silver manganese fluoride AgMnF3 (space group No. 63), start: HSE06 by G₀W₀@HSE06 => Eg (G0W0/HSE06) 4.52 eV, G0W0/HSE06 lowest spin-allowed direct bandgap 4.56 eV, spin splitting of the conduction band edge (HSE06+G0W0) 0.00 eV, VBM spin splitting (G0W0, HSE06 starting point) 0.00 eV
silver cobalt fluoride AgCoF3 (space group No. 167), start: HSE06 by G₀W₀@HSE06 => Eg (G0W0/HSE06) 4.53 eV, G0W0/HSE06 lowest spin-allowed direct bandgap 4.57 eV, spin splitting of the conduction band edge (HSE06+G0W0) 0.00 eV, VBM spin splitting (G0W0, HSE06 starting point) 0.00 eV